DFT results

Task: estimate the DFT (r2SCAN) result for KSrY(BO3)2 (P21/m).
Answer: volume 13.2 Å³/atom

Q: What does DFT (r2SCAN) give for rhombohedral Cs6F8Pb (R-3, #148)?
A: The volume is 25.2 Å³/atom.

Q: What does DFT (r2SCAN) give for tetragonal Ba2Sb (I4/mmm, #139) (-0.5% uniaxial strain parallel to [110])?
A: The volume is 43.5 Å³/atom.

Q: What does DFT (PBEsol) give for trigonal BiGeNaTe3 (P3m1, #156)?
A: The volume is 29.8 Å³/atom.

Task: estimate the DFT (r2SCAN) result for monoclinic Ag2Ca2Ga (C2/m, #12).
Answer: volume 24.3 Å³/atom

Task: estimate the DFT (PBEsol) result for tetragonal As4BeSi2Zn (I-4, #82).
Answer: volume 20.0 Å³/atom

Q: What does DFT (r2SCAN) give for trigonal InO3Si (P-31m, #162)?
A: The volume is 13.3 Å³/atom.

Q: What does r2SCAN+rVV10 give for rhombohedral MgO6SnZr2 (R3, #146)?
A: The volume is 12.7 Å³/atom.

Q: What does DFT (r2SCAN) give for ZrWCrC (P-6m2)?
A: The volume is 13.7 Å³/atom.

Q: What does GFN1-xTB (tight binding) give for tetragonal Al2Ga2InP5 (I-4m2, #119) ((001) in-plane biaxial strain of -3%)?
A: The volume is 22.0 Å³/atom.

Q: What does DFT (r2SCAN) give for hexagonal CuMg7 (P-6m2, #187)?
A: The volume is 20.4 Å³/atom.

Task: estimate the DFT (r2SCAN) result for monoclinic AgAuBa4F2O4 (C2/m, #12).
Answer: volume 22.5 Å³/atom